Calculated properties

diamond cubic Si, Ni–Ge defect pair (Ni_i–Ge_Si); hybrid DFT (HSE06) (remark: Ge_Si–Ni_i(+1) is lower with its parts further apart); total magnetization for charge state q = +1: 1 μB
InGaZnO4 [P2/m], vacancy–Sn defect pair (Vac_Ga–Sn_In), atomically ordered alloy; hybrid DFT (HSE06) (remark: Sn_In–v_Ga(+2) can rearrange into a lower defect; the host may rearrange around Sn_In–v_Ga(+2)); total magnetization for charge state q = +2: 2 μB